[r2SCAN] Cu3O (No. 162): unit-cell volume = 85.70 Å³, number of atoms in the cell = 8